With r²SCAN+rVV10, we obtain for the 99Ru Mössbauer spectrum of C10H14Br2Ru in P-1 an isomer shift against Ru metal (Ru) of -0.69 mm/s, a quadrupole coupling (Ru) of 0.72 mm/s, a field gradient Vzz (Ru) of 9.31 ×10²¹ V/m² and a field gradient's asymmetry (Ru) of 0.63.

Calculations on Ru6Cd5P in Immm (at 10 GPa) with DFT-r2SCAN yield a lattice constant a of 4.326 Å, a lattice constant b of 6.500 Å, a lattice constant c of 12.89 Å, a density of 10.99 g/cm³, a mean distance to the nearest neighbour of 2.521 Å and a shortest distance from Cd to its first shell of neighbours of 2.624 Å.

Calculations on HfNb2Zn in P4/mmm with DFT-r2SCAN yield a reflectance (450 nm) of 57 %, a reflectance (550 nm) of 57 %, a reflectance (633 nm) of 60 % and a reflectance (650 nm) of 60 %.

With HISS, we obtain for rock-salt FeO (at the r2SCAN+U geometry) a theoretical least direct gap of 4.12 eV.